formula, space group, functional, remark, total magnetic moment [μB/formula unit]
TiAcO3, #166, r2SCAN+U, -, 0.00
Nb2Tl2O7, #227, r2SCAN, -, 0.00
ZnCo2Sc3, #123, PBEsol+SOC, -, 0.00
WHfEuKO6, #216, LAK, another spin order may be lower, 6.91
MnInBa2O5, #46, PBE+U, other calculations of this phase find no net moment, 4.0
half-Heusler MnNiSb, F-43m, r2SCAN+D3, -, 4.04
CrK2H5, #123, r2SCAN, not the ground state, 3.00
chalcopyrite AlAgS2, -, r2SCANh, -, 0.00
Fe3MnY2S6, #12, r2SCAN, -, 0.00
τ-MnAl, P4/mmm, PBEsol, other calculations of this phase find no net moment, 2.32
Ca3YF9, Pm-3m, r2SCAN+rVV10, -, 0.00
Tl3P11, #60, r2SCAN, -, 0.00
BiCsTeO6, #149, r2SCAN, -, 0.00
Ni5Sc, #191, LDA, -, 0.00
B2 MnNi, -, SCAN, -, 0.00
CI6Cl3, #8, r2SCAN+D4, -, 0.00
BiCe2O2, #139, HSE06, doubtful: it relaxed to a cell whose proportions differ from the given one's by over 8%; other calculations of this phase find no net moment, 2.11
SnLiF3, #186, rev-vdW-DF2, -, 0.00
Ta2CuO6, #2, r2SCAN+U, -, 0.00
NiFe2F6, #136, r2SCAN, -, 0.00
ReMoNaO6, #129, PBE, -, 0.00
Mo3InO9, P6mm, rVV10+SOC, another spin order may be lower, 1.01
Mg2CdZnO4, I-42m, r2SCAN, -, 0.00
TcBe4Si, F-43m, r2SCAN, -, 0.00
Heusler SnTiCo2, #225, optB88-vdW, -, 2.0
Sr2BaAs2, #164, r2SCAN, -, 0.00
NpLi4O5, #87, r2SCAN, -, 0.00
SnCa2N2, #135, r2SCAN, -, 0.00
ScAuZn, Cmcm, r2SCAN, -, 0.00
BiMnRb, #129, PBEsol+SOC, -, 0.00
Ni2TiHf3Si4, #8, r2SCAN, -, 0.00
CuRhMg4, #125, revTPSS, -, 0.00